r2SCAN+rVV10 predicts that Ba5SrS6 in C2/m, monoclinic has a root mean square displacement (RMSD) of Ba along the crystallographic a axis at 298 K of 0.099 Å, a √⟨u_b²⟩ of Ba at 298 K of 0.099 Å, an rms displacement of Ba along c at 298 K of 0.099 Å, a root mean square displacement (RMSD) of Sr along the crystallographic a axis at 298 K of 0.101 Å, a √⟨u_b²⟩ of Sr at 298 K of 0.101 Å and an rms displacement of Sr along c at 298 K of 0.101 Å.

r2SCAN+rVV10 gives BaErAgSe3 in Cmcm, orthorhombic a root mean square displacement (RMSD) of Ag along the crystallographic a axis at 298 K of 0.127 Å, a √⟨u_b²⟩ of Ag at 298 K of 0.122 Å, an rms displacement of Ag along c at 298 K of 0.114 Å, a root mean square displacement (RMSD) of Ba along the crystallographic a axis at 298 K of 0.092 Å, a √⟨u_b²⟩ of Ba at 298 K of 0.104 Å and an rms displacement of Ba along c at 298 K of 0.132 Å.